Computed values

crystal  symmetry  theory  refractive index n in the crystallographic c direction at λ = 589 nm  refractive index along the b axis at 589 nm  refractive index n at 589 nm for polarisation normal to (100)
monoclinic Cs2PbCu2Cl6  C2/m  r2SCAN+rVV10 shifted to the HSE06 gap  1.90  1.91  1.97